{"formula": "Hf6Co2N", "sg": "P21/c", "xc": "r2SCAN", "volume per atom [A^3/atom]": 17}